| Crystal | Space group | Case | Method | Result |
|---|---|---|---|---|
| BaSF | C2/m | (111) slab, outermost layer SF, subsurface 2 Ba | DFT-r2SCAN | outward relaxation of surface F atoms relative to the slab center -0.09 Å; outward relaxation of surface S atoms relative to the slab center 0.01 Å |
| chalcopyrite CuBS2 | - | (110) slab, outermost layer S, subsurface CuB | DFT-r2SCAN | outward relaxation of surface S atoms relative to the slab center 0.31 Å |